Within DFT-r2SCAN, Cs6Ni3Sb2P4 (space group Cmcm) is found to have a calculated density of 4.50 g/cc, a ΔE vs. competing phases of 64 meV atom⁻¹ and a cohesive energy of 2.99 eV atom⁻¹.

Within DFT-r2SCAN, orthorhombic antiperovskite Sr₃SiO is found to have a shear modulus G of 36 GPa and a modulus of elasticity in tension of 87 GPa.

Within DFT-r2SCAN, tetragonal Y-Sc-Zn compound Y₂ScZn₂ (space group P4/mbm) is found to have a magnetic moment of 0.0 Bohr magnetons per atom.

Within r2SCAN with HSE06 band edges, the Cu self-interstitial in cubic lanthanum copper antimonide (La₃Cu₃Sb₄) (space group I4̄3d) (at the chemical potential limit most favorable to the defect) is found to have a defect formation energy ΔHD,q (q = +1, EF = EV) of 1.01 eV and a defect formation energy ΔHD,q (q = 0, EF = EV) of 1.54 eV.

Within DFT-r2SCAN, monoclinic Ta₂FeMnBiSr₃O₁₂ (space group Cc) is found to have a bulk modulus K of 125 GPa.

Within DFT-r2SCAN, Sc4NO3 (space group Pm-3m) is found to have a DOS near EF (about ±0.2 eV) of 0.336 states/eV per atom, a Hill shear modulus of 134.6 GPa, a Young's modulus (Voigt–Reuss–Hill average) of 329.6 GPa, a single-crystal elastic constant C11 of 422.2 GPa, a single-crystal elastic constant C12 of 88.06 GPa and a single-crystal elastic constant C44 of 116.4 GPa.

Within DFT-r2SCAN, orthorhombic Ti-Au-Al compound TiAu₄Al (space group Cmmm) is found to have a bulk modulus K of 164 GPa.

hexagonal Ru-Pt compound Ru₅Pt (space group P6̄2m) was studied in DFT-r2SCAN, where its elastic stiffness C11 equals 588 GPa, its elastic stiffness C12 equals 200 GPa, its elastic stiffness C13 equals 183 GPa, its elastic stiffness C33 equals 661 GPa and its elastic stiffness C44 equals 137 GPa.